DFT results

monoclinic La2Ni2Cu3 (No. 12) by DFT-r2SCAN → ρλ figure of merit along the worst transport axis 30.0 ×10⁻¹⁶ Ω m²
orthorhombic SrAu2In4 (No. 65) by DFT-r2SCAN → ρλ figure of merit along the worst transport axis 25.6 ×10⁻¹⁶ Ω m²
CsOsTaO6 (Imma) by DFT-r2SCAN → ρλ figure of merit along the worst transport axis 191 ×10⁻¹⁶ Ω m², spin polarization of the current 100 %
hexagonal SrHg2 (No. 191) by DFT-r2SCAN → ρλ figure of merit along the worst transport axis 17.1 ×10⁻¹⁶ Ω m²
orthorhombic LaRh2Al3 (No. 63) by DFT-r2SCAN → ρλ figure of merit along the worst transport axis 19.8 ×10⁻¹⁶ Ω m²
orthorhombic Y6Ru5Au (No. 71) by DFT-r2SCAN → ρλ figure of merit along the worst transport axis 12.6 ×10⁻¹⁶ Ω m²
tetragonal Sc3Ni2Ru (No. 123) by DFT-r2SCAN → ρλ figure of merit along the worst transport axis 12.2 ×10⁻¹⁶ Ω m²
orthorhombic TaCrB3 (No. 63) by DFT-r2SCAN → ρλ figure of merit along the worst transport axis 20.2 ×10⁻¹⁶ Ω m²